r2SCAN predicts that Zr2Pd2GaSb (I-42d) has a hole Fröhlich parameter α$_h$ of 0.234, an E$_b$ (hole polaron) of 6.2 meV and an average energy of the polar longitudinal-optic modes of 27 meV. r2SCAN+rVV10 and r2SCAN predicts that TlScSe2 (R-3m) has a hole Fröhlich parameter α$_h$ of 0.981, an E$_b$ (hole polaron) of 23 meV, an effective mass of the hole polaron of 0.31 m_e and an average energy of the polar longitudinal-optic modes of 23 meV. r2SCAN+rVV10 and r2SCAN predicts that C5H6BiCl4N (Cc) has a hole Fröhlich parameter α$_h$ of 5.48, an E$_b$ (hole polaron) of 140 meV and an average energy of the polar longitudinal-optic modes of 23 meV. r2SCAN+rVV10 and r2SCAN gives kermesite (antimony oxysulfide) (P$\bar{1}$) a hole Fröhlich parameter α$_h$ of 2.25, an E$_b$ (hole polaron) of 81 meV and an average energy of the polar longitudinal-optic modes of 35 meV. r2SCAN predicts that Na4UO2(CO3)3 (Cc) has a hole Fröhlich parameter α$_h$ of 25.4 and an average energy of the polar longitudinal-optic modes of 43 meV. r2SCAN gives CdCs$_3$H$_5$ (I4/mcm) a hole Fröhlich parameter α$_h$ of 3.50, an E$_b$ (hole polaron) of 191 meV, an effective mass of the hole polaron of 1.9 m_e and an average energy of the polar longitudinal-optic modes of 52 meV. r2SCAN gives lutetium scandium oxide (P6$_3$/mmc) a hole Fröhlich parameter α$_h$ of 3.25, an E$_b$ (hole polaron) of 225 meV, an effective mass of the hole polaron of 3.0 m_e and an average energy of the polar longitudinal-optic modes of 66 meV. r2SCAN gives bismuth copper oxysulfide (P4/nmm) a hole Fröhlich parameter α$_h$ of 1.73, an E$_b$ (hole polaron) of 60 meV, an effective mass of the hole polaron of 1.3 m_e and an average energy of the polar longitudinal-optic modes of 34 meV. r2SCAN predicts that AsB$_2$P (I$\bar{4}$2d) has a hole Fröhlich parameter α$_h$ of 0.008 and an E$_b$ (hole polaron) of 0.71 meV.